Calculated properties

Au1 La2 Ni1 [P21/m, no. 11]
functional: r2SCAN meta-GGA
principal EFG component Vzz at the Ni site: -5.61 ×10²¹ V/m²
quadrupole asymmetry parameter for nickel: 0.35
Ni quadrupolar coupling magnitude: 22.0 MHz
highest nuclear quadrupole resonance frequency of nickel: 11.2 MHz

Fe6 Ga6 Mg1 [Immm, no. 71]
functional: r2SCAN meta-GGA
principal EFG component Vzz at the Mg site: -0.50 ×10²¹ V/m²
quadrupole asymmetry parameter for magnesium: 0.60
Mg quadrupolar coupling magnitude: 2.40 MHz
highest nuclear quadrupole resonance frequency of magnesium: 0.678 MHz

Bi1 Pd3 Sb1 [C2/m, no. 12]
functional: r2SCAN meta-GGA
principal EFG component Vzz at the Bi site: -21.7 ×10²¹ V/m²
quadrupole asymmetry parameter for bismuth: 0.77
Bi quadrupolar coupling magnitude: 221 MHz
highest nuclear quadrupole resonance frequency of bismuth: 35.0 MHz
principal EFG component Vzz at the Sb site: -19.1 ×10²¹ V/m²
quadrupole asymmetry parameter for antimony: 0.05

C18H21N [P-1, no. 2]
functional: r2SCAN+rVV10
principal EFG component Vzz at the N site: -8.09 ×10²¹ V/m²
quadrupole asymmetry parameter for nitrogen: 0.07
N quadrupolar coupling magnitude: 4.00 MHz
highest nuclear quadrupole resonance frequency of nitrogen: 3.07 MHz

La7Br12Cl [R-3]
functional: r2SCAN+rVV10
principal EFG component Vzz at the Cl site: -1.79 ×10²¹ V/m²
quadrupole asymmetry parameter for chlorine: 0.00
Cl quadrupolar coupling magnitude: 3.54 MHz
highest nuclear quadrupole resonance frequency of chlorine: 1.77 MHz

Al4 Ir1 Rh1 [C2/m, no. 12]
functional: r2SCAN meta-GGA
principal EFG component Vzz at the Rh site: -5.57 ×10²¹ V/m²

In2 Mg1 Sr3 [P4/mmm, no. 123]
functional: r2SCAN meta-GGA
principal EFG component Vzz at the Mg site: 0.32 ×10²¹ V/m²
quadrupole asymmetry parameter for magnesium: 0.00
Mg quadrupolar coupling magnitude: 1.52 MHz
highest nuclear quadrupole resonance frequency of magnesium: 0.456 MHz
principal EFG component Vzz at the In site: -1.32 ×10²¹ V/m²
quadrupole asymmetry parameter for indium: 0.00

Al2 Fe1 Pt1 [P4/mmm, no. 123]
functional: r2SCAN meta-GGA
principal EFG component Vzz at the Fe site: -6.00 ×10²¹ V/m²
quadrupole asymmetry parameter for iron: 0.00
principal EFG component Vzz at the Al site: -0.44 ×10²¹ V/m²
quadrupole asymmetry parameter for aluminum: 0.60
Al quadrupolar coupling magnitude: 1.54 MHz
highest nuclear quadrupole resonance frequency of aluminum: 0.436 MHz

Au1 Pd4 Se8 [F-43m, no. 216]
functional: r2SCAN meta-GGA
principal EFG component Vzz at the Au site: 0.00 ×10²¹ V/m²

N1 Ni1 O5 P1 [Pmn21, no. 31]
functional: r2SCAN+U+rVV10
principal EFG component Vzz at the Ni site: -9.99 ×10²¹ V/m²
quadrupole asymmetry parameter for nickel: 0.26
Ni quadrupolar coupling magnitude: 39.1 MHz
highest nuclear quadrupole resonance frequency of nickel: 19.8 MHz
principal EFG component Vzz at the P site: 3.90 ×10²¹ V/m²
quadrupole asymmetry parameter for phosphorus: 0.12

As1 O5 S1 [P-1, no. 2]
functional: r2SCAN meta-GGA
principal EFG component Vzz at the S site: -2.33 ×10²¹ V/m²
quadrupole asymmetry parameter for sulfur: 0.28
S quadrupolar coupling magnitude: 3.92 MHz
highest nuclear quadrupole resonance frequency of sulfur: 1.98 MHz

Pb1 U1 [I41/amd, no. 141]
functional: r2SCAN meta-GGA
principal EFG component Vzz at the Pb site: 47.0 ×10²¹ V/m²
quadrupole asymmetry parameter for lead: 0.04